* PbAl2HfO6 [Imm2, #44]: PBE conventional cell volume (20 atoms) 216.7 Å³
* Lu3NbO7 [Pnma, #62]: r2SCAN conventional cell volume (44 atoms) 557.6 Å³, volume per atom 12.67 Å³
* Ba4O3 [R-3m]: MACE-MPA-0 (machine-learned potential) unit cell volume (hexagonal axes, Z = 3) 578.8 Å³
* FeAsP [P2/m, #10]: PBEsol conventional cell volume (6 atoms) 81.10 Å³, volume per atom 13.52 Å³
* brownmillerite Sr2In2O5 [Ima2, #46]: r2SCANh volume of the unit cell (Z = 4) 557.3 Å³
* ordered CdS0.5Te0.5 [Pmn2_1, #31]: rVV10 unit cell volume (8 atoms) 246.2 Å³
* CaAgO2 [P4/mmm, #123]: OFR2 unit cell volume 52.89 Å³, number of atoms in the cell 4
* Cd5ZnS5Te [P3m1]: PBEsol unit-cell volume 303.2 Å³, number of atoms in the cell 12